At the PBE+U level, InCuAl2O4 (space group P-6m2) shows a conventional cell volume of 89.38 Å³ and a number of atoms in the cell of 8.